DFT results

(103)-oriented GeSb4S7 surface (P21/m, no. 11), outermost layer S, subsurface S, half a layer of Ge2S2, Sb, Sb, S, Sb and S, from the bulk band edges; r2SCAN+rVV10; surface ionization potential (IP) 5.6 eV
Ti5In6 (Immm, no. 71); DFT (r2SCAN); bulk elastic modulus 84 GPa
(010)-oriented Mn2ZrWO8 surface (Cmmm, no. 65), t_film = 10.5 Å; SevenNet-0 (machine-learned potential) (remark: not the ground state); E_surf 0.3 J/m²
CaBiSbO6 (P-31c, no. 163); DFT (r2SCAN); magnitude of CQ(Bi) 168 MHz; frequency of the uppermost Bi NQR line 27.9 MHz; EFG Vzz (Sb) 4.53 ×10²¹ V/m²; EFG asymmetry (Sb) 0.00; magnitude of CQ(Sb) 59.5 MHz; frequency of the uppermost Sb NQR line 17.9 MHz
Hf2IrRhPd2Ga2 (P-4m2, no. 115), same cell size and shape as Hf2IrRhCo2Ga2; DFT (LDA); calculated E_gap 0.0 eV
MgMn4O8 (Pc, no. 7); r2SCAN+U shifted to the HSE06 gap; calculated absorption onset relative to the band gap 0.48 eV; photon energy at which the direct absorption coefficient reaches 10 μm⁻¹ 4.15 eV; 589 nm absorption coefficient due to k-conserving transitions 0.00 per μm; ideal solar cell efficiency η (thickness L = 0.5 μm, direct absorption) 10.1 %
tetragonal W5Si3, at 6 GPa; DFT (PBEsol); average volume per atom 14 Å^3/atom
Rb2VTeSe2 (C2/m); DFT (r2SCAN); θCW -283 K